Calculated properties

r2SCAN gives YGeSi (Cmcm) a plasma frequency of 5.27 eV, a root mean square (RMS) electron velocity on the Fermi surface of 7.28 ×10⁵ m/s, a ρλ of 14.3 ×10⁻¹⁶ Ω m², a lowest free-carrier plasma energy of 2.62 eV, a largest principal value of ωp of 6.51 eV and a resistivity scaling figure of merit ρλ for the best axis of 9.81 ×10⁻¹⁶ Ω m².

r2SCAN+rVV10 with HSE06 band edges predicts that a CoPt(101) contact on hexagonal MoS2(0001) (remark: this method failed a lab check: a barrier's change between two metals on one substrate) has an Ec − EF at the interface of 0.56 eV and an EF − Ev at the interface of 0.89 eV.

r2SCAN gives KLiRhF5 (C2/c) an energy above the convex hull of 22 meV/atom, a crystal binding energy relative to isolated atoms of 4.04 eV atom⁻¹ and a mass density of 3.62 g/cm3.

r2SCAN predicts that Na2MnGe2S6 (Cc) has a highest spin moment in any atom-centred sphere of 4.18 μ_B and a ΔE (lowest non-altermagnetic order minus lowest altermagnetic order) of -5.7 meV per magnetic atom.

r2SCAN with HSE06 band edges gives the point defect Cr_Cu in CuAlGeS4 (I-4) (under the most favorable growth conditions for the defect) (remark: further charges may be stable) an energy of defect formation with the Fermi level at the gap centre of 1.73 eV.

r2SCAN+U predicts that KCdNpCl6 (P-31c) has an opposite-spin valence band edge below the VBM of 2.10 eV and an onset of opposite-spin states above the bottom of the conduction band of 0.10 eV.

r2SCAN+rVV10 gives Bi5Al3Cl12 (R-3c) an electron DOS effective mass of 8.1 m_0, an effective conduction band density of states (300 K) of 5.8e+20 cm^-3, an energy separation to the next conduction band of 0.00 eV, a hole mass of 7.3 m_0, a hole density-of-states effective mass of 9.4 m_0 and a VB effective density of states at 300 K of 7.2e+20 cm^-3.

r2SCAN predicts that Cs2LiAsO4 (Cmc2_1) has a C11 of 83.7 GPa, a C12 of 19.4 GPa, a C13 of 15.6 GPa, a C22 of 46.1 GPa, a C23 of 21.8 GPa and a C33 of 64.9 GPa.

HSE06 with spin–orbit coupling gives hole carriers in SrZnO2 (Pna2_1) (remark: The holes are so heavy that they may hop rather than move in bands, which the calculation assumes) a maximum PF/τ at 300 K of 12 ×10¹⁰ W/(m K² s), a maximum PF/τ at 600 K of 18 ×10¹⁰ W/(m K² s) and a maximum PF/τ at 900 K of 18 ×10¹⁰ W/(m K² s).

r2SCAN with spin–orbit coupling gives MnFeIrAl (F-43m) a magnetocrystalline anisotropy constant of -3.01 MJ/m³ and a magneto-crystalline anisotropy energy E_MCA of -0.49 meV per magnetic atom.

r2SCAN predicts that Ti2IrSi2 (P4/mbm) (remark: metallic, and in good metals electrons carry most of the heat) has a bulk-to-shear modulus ratio of 1.53, a longitudinal elastic wave velocity (vl) of 6.82 km/s, a shear sound velocity of 4.03 km/s, a mean sound velocity vm of 4.46 km/s, a Debye temperature of 544 K and a theoretical minimum κL of 1.4 W/(m K).

r2SCAN predicts that Y2CuAl (Fm-3m) has a wavelength of the reflectance dip of 390 nm and a R_min at the reflectivity dip of 41 %.

dielectric-dependent PBE0 gives an amorphous Pr0.8Al0.2O1.5/4H-SiC gate stack (remark: a learned potential made the glass; 4f levels left out) a computed forbidden gap width of the dielectric of 5.249 eV.

r2SCAN predicts that RuAl on top of AlGaAs2(001) has a specific interface energy γi of 1.05 J/m2.

r2SCAN gives PdAuTeO6 (C2/c) an energy above the convex hull of 55 meV/atom, a crystal binding energy relative to isolated atoms of 3.53 eV atom⁻¹, a mass density of 7.76 g/cm3 and a SOC-corrected formation energy of -0.549 eV atom⁻¹.

r2SCAN gives a (01-2)-oriented surface of InSiS3 (P1) a surface energy of 0.39 J/m2.